Simulation summary

| Compound | Symmetry | Case | Functional | Harmonic phonon heat capacity at 298 K calculated with a machine-learned potential [J/(mol K)] |
|---|---|---|---|---|
| K2WSe4 | Pnma | element: K | a learned potential, harmonic, at constant volume, on a structure that the potential relaxed and DFT didn't | 166.6 |
| cubic LaAl | Pm-3m | - | a learned potential, harmonic, at constant volume, on a structure that the potential relaxed and DFT didn't | 47.4 |